Simulation summary

formula; space group; method; result
Rb2YScSeS3; Pm; DFT (LDA); cell volume (Z = 1) 199.2 Å³
Sr3CaHfO6; R-3c; DFT-r2SCAN; cell volume (hexagonal axes, Z = 6) 1001 Å³
NbPt2Co; P4/mmm, No. 123; SevenNet-0 (machine-learned potential); "cell volume (Z = 1) 60.07 Å³; volume per atom 15.02 Å³"
Pd3Au; I4/mmm, No. 139; optB88-vdW; cell volume (Z = 2) 128.5 Å³
RbTl3Ce2S6; C2/m; r2SCAN+rVV10; cell volume (24 atoms) 682.8 Å³
Fe2MoSi; P4/mmm, No. 123; DFT-r2SCAN; cell volume (4 atoms) 49.80 Å³
rock-salt SnP; Fm-3m; DFT-PBEsol; cell volume (Z = 4) 167.6 Å³
CsRb2Au3Sb2; R-3m, No. 166; DFT-r2SCAN; cell volume (hexagonal axes, 24 atoms) 829.5 Å³
ZrZnAl2; P4/mmm, No. 123; DFT-r2SCAN; cell volume (Z = 1) 66.84 Å³
IrAlSi; F-43m, No. 216; DFT-r2SCAN; cell volume (12 atoms) 189.8 Å³
Cd2FeO4; Pbam; r2SCAN+U; "cell volume 163.4 Å³; number of atoms in the cell 14; volume per atom 11.67 Å³"
Na3GaI4; I4/mmm, No. 139; AM05; "cell volume 554.4 Å³; number of formula units Z 2"
RbF; Fm-3m, No. 225; DFT-PBE; "cell volume 183.7 Å³; number of atoms in the cell 8"
WMo3S8; Pmm2, No. 25; PBE+D3(BJ); "cell volume 207.7 Å³; number of formula units Z 1; volume per atom 17.31 Å³"
IrAgSn4; P4/mmm, No. 123; DFT-PBEsol; "cell volume 137.7 Å³; number of atoms in the cell 6"
cubic La2O3; Ia-3, No. 206; PET-MAD-S 1.6 (machine-learned potential); cell volume (80 atoms) 1456 Å³
Ta2Nb3HfC6; P3m1, No. 156; DFT-r2SCAN; "cell volume 136.6 Å³; number of atoms in the cell 12; volume per atom 11.39 Å³"
Sr3Mg7Zn2; R-3m; DFT-r2SCAN; cell volume (hexagonal axes, 36 atoms) 994.3 Å³
CdO; Fm-3m, No. 225; DFT-PBEsol; cell volume (8 atoms) 104.3 Å³
Ba12MgAu5; Immm; DFT-r2SCAN; "cell volume 1566 Å³; number of atoms in the cell 36"
HgGa2O4; C2/m; DFT-r2SCAN; cell volume (14 atoms) 167.7 Å³
Ni4CoAl5; P4/mmm, No. 123; DFT-PBEsol; "cell volume (Z = 1) 116.4 Å³; volume per atom 11.64 Å³"
Ba3NI3; C2/m, No. 12; r2SCAN+rVV10; cell volume (Z = 4) 1126 Å³
W5Ru3; P-4m2, No. 115; HISS; cell volume (Z = 1) 119.0 Å³
Ba2Ca2Zn2Bi3As; Cm; MACE-MPA-0+D3(BJ) (machine-learned potential); "cell volume 612.4 Å³; number of atoms in the cell 20; volume per atom 30.62 Å³"
CuAgIn2S4; I-4; DFT-HSE06; "cell volume (16 atoms) 369.7 Å³; volume per atom 23.11 Å³"
La4SnPbGe4; P4/m; PET-OMat-S (machine-learned potential); cell volume (10 atoms) 271.2 Å³
NaLaSi2O6; P4/mmm; SevenNet-l3i5 (machine-learned potential); "cell volume 98.24 Å³; number of atoms in the cell 10; volume per atom 9.824 Å³"
K2Li4SbAs; Pmm2; DFT (LDA); cell volume (8 atoms) 187.4 Å³
Pb2WO5; C2/m, No. 12; DFT-PBE; "cell volume (32 atoms) 604.3 Å³; volume per atom 18.88 Å³"
Ga4Al2PSb5; P3m1; DFT-r2SCAN; "cell volume 329.8 Å³; number of formula units Z 1"
Hf2O3; C2/m; r2SCAN+D3(BJ); cell volume (20 atoms) 254.8 Å³